SrIn4AgPd2 [Immm] by r2SCAN+SOC => cell volume V 358.8 Å³, number of formula units Z 2, volume per atom 22.42 Å³
yuanjiangite (AuSn) by MACE-MPA-0 (machine-learned potential) => conventional cell volume (Z = 2) 95.38 Å³
orthorhombic cesium potassium phosphide (CsKP<sub>3</sub>) [Fmmm, #69] by LAK => unit-cell volume (40 atoms) 1311 Å³, volume per atom 32.78 Å³
tetragonal Ti<sub>2</sub>Ga<sub>3</sub> intermetallic [P4/m, #83] by r²SCAN => conventional cell volume (10 atoms) 154.8 Å³